| compound | symmetry | functional | remark | result |
|---|---|---|---|---|
| Co2NiIn2 | R3m | r2SCAN | - | volume of the conventional unit cell (hexagonal axes) 223.1 Å³; number of atoms in the cell 15; volume per atom 14.87 Å³ |
| La2ScAlO6 | P4/mmm | SevenNet-0 (machine-learned potential) | - | volume of the conventional unit cell (10 atoms) 123.0 Å³ |
| PmScSiO5 | C2/c | r2SCAN | - | volume of the conventional unit cell (64 atoms) 851.8 Å³ |
| Ta5Cr | P4/mmm | PBEsol | - | volume of the conventional unit cell (6 atoms) 99.55 Å³ |
| CsZn4Sb2As | P4/mmm | PET-OMat-S (machine-learned potential) | - | volume of the conventional unit cell (Z = 1) 220.5 Å³ |
| Ta3Ti2W | Cmmm | PET-MAD-S 1.6 (machine-learned potential) | - | volume of the conventional unit cell 208.6 Å³; number of formula units Z 2 |
| CuMnTe2 | I-42d | r2SCAN+rVV10 | - | volume of the conventional unit cell (16 atoms) 436.2 Å³; volume per atom 27.26 Å³ |
| ScSbS3 | R3c | BLYP | - | volume of the conventional unit cell (hexagonal axes) 765.0 Å³; number of formula units Z 6 |
| C6H4Ag2AsNO6 | P21 | r2SCAN+rVV10 | - | volume of the conventional unit cell 942.4 Å³; number of atoms in the cell 80; volume per atom 11.78 Å³ |
| gamma′-Fe4C | - | PBE | - | volume of the conventional unit cell (Z = 1) 54.05 Å³; volume per atom 10.81 Å³ |
| Ti3VRh4 | I4/mmm | r2SCAN | doubtful | volume of the conventional unit cell (Z = 2) 232.4 Å³ |
| ZrCuZn2 | F-43m | vdW-DF3-opt1 | - | volume of the conventional unit cell (Z = 4) 238.8 Å³ |